DFT results

Q: What does r2SCAN+rVV10 give for KNbB2O6 (Cc)?
A: The lowest optical phonon frequency is 67 cm^-1, the top of the phonon spectrum at Γ with the LO–TO correction applied is 1507 cm^-1, the summed width of the hyperbolic frequency windows is 732 cm^-1 and the lowest polar transverse optical phonon frequency ωTO is 68 cm^-1.

Q: What does r2SCAN+rVV10 give for tetragonal BaO2 (I4/mmm)?
A: The lowest optical phonon frequency is 179 cm^-1, the top of the phonon spectrum at Γ with the LO–TO correction applied is 911 cm^-1 and the summed width of the hyperbolic frequency windows is 26 cm^-1.

Q: What does r²SCAN give for LaRh2Ge7 (Cmmm)?
A: The lowest optical phonon frequency is 28 cm^-1, the maximum zone-center phonon frequency without the nonanalytic correction is 277 cm^-1 and the La vibrational wavenumber (in phase with its own images) is 64 cm^-1.

Q: What does r2SCAN+rVV10 give for β-V2O5?
A: The lowest optical phonon frequency is 100 cm^-1 and the top of the phonon spectrum at Γ with the LO–TO correction applied is 1123 cm^-1.